DFT results

At the DFT-HSE06 level, Li on Mg's site in BiMg2O2(PO4) (Pnma) (site 4c at 0.41 0.25 0.8) (remark: further charges may be stable) shows an acceptor ionization energy (-1/0) of 0.78 eV and a transition level ε(-1/0) measured down from the CBM of 4.30 eV.